Simulation summary

compound, symmetry, functional, E_hull [meV per atom], crystal binding energy relative to isolated atoms [eV per atom], DOS at the Fermi level [per eV per atom], unrenormalized Sommerfeld coefficient γ_0 [mJ/(mol K²)], mass density [g/cc], formation energy with SOC [eV per atom], measured
NiRbS₄U, P2₁/m, r²SCAN, 89, 4.48, 0.23, 3.71, 5.06, -1.244, -
maslovite (BiPtTe), -, r2SCAN+rVV10, 0.0, 4.09, 0.46, 3.27, 11.8, -0.300, "BiPtTe (maslovite, Pa-3): density 11.81 g/cm³"